Simulation summary

We ran PET-MAD-S 1.6 (machine-learned potential) on Al2PAsO8 (Cmmm) and found that its volume per atom is 8.5 Å³/atom.
When half-Heusler titanium cobalt antimonide (F-43m) is calculated with PET-OMAD-S (machine-learned potential), the lattice thermal conductivity at room temperature, averaged over x, y and z is 18.43 W/(m·K) and the direction-averaged lattice contribution to the thermal conductivity at room temperature with every element isotopically pure is 18.77 W/(m·K). In experiments on it, the thermal conductivity is 8.07 W/(m K) (half-Heusler, 300 K, lattice part, electronic part subtracted by Wiedemann-Franz law).
When p-type transport in PtP2O6F2 (P-3) is calculated with r2SCAN + SOC (remark: The holes are so heavy that they may hop rather than move in bands, which the calculation assumes), the thermopower at room temperature for a doping level of 1e+18 cm⁻³ is 848 μV K⁻¹, the thermopower at room temperature for a doping level of 1e+19 cm⁻³ is 649 μV K⁻¹, the thermopower at room temperature for a doping level of 1e+20 cm⁻³ is 451 μV K⁻¹ and the thermopower at room temperature for a doping level of 1e+21 cm⁻³ is 252 μV K⁻¹.
When Co3Ti4 (R-3) is calculated with r2SCAN meta-GGA, the heat of formation is -0.29 eV atom⁻¹.
We ran r2SCAN+rVV10 with HSE06 band edges on the tetragonal MgF2(100)/X1-La2SiO5(010) interface and found that its valence band offset ΔEv (positive if lower in La2SiO5) is -4.07 eV and its conduction band offset ΔEc (positive if lower in La2SiO5) is -0.679 eV.
When Ti2NbTe6 (P-31m) is calculated with r2SCAN+D4, the modulus of rigidity (G) is 20 GPa and the Young modulus is 49 GPa.
We ran r2SCAN meta-GGA on PtK6F12 (R-3) and found that its intraband plasma frequency is 0.26 eV, its rms Fermi velocity ⟨v_F²⟩^(1/2) is 0.24 ×10⁵ m/s, its electrical resistivity times electron MFP is 194 ×10⁻¹⁶ Ω m², its minimum plasma frequency is 0.23 eV, its largest principal plasma frequency is 0.27 eV and its product of resistivity and electron mean free path along the most favourable axis is 187 ×10⁻¹⁶ Ω m².
When the (001) surface of YAgF4 (Pnma) is calculated with r2SCAN meta-GGA, the surface energy γ is 0.48 J m-2.